inverse spinel MgGa2O4 (Imma) by r²SCAN => C_V,m at 50 K 9.1 J/(mol K), C_V,m at 100 K 37.8 J/(mol K), C_V,m at 200 K 94.5 J/(mol K), C_V,m at 298 K 126.7 J/(mol K), C_V,m at 600 K 159.6 J/(mol K), C_V,m at 1000 K 168.7 J/(mol K)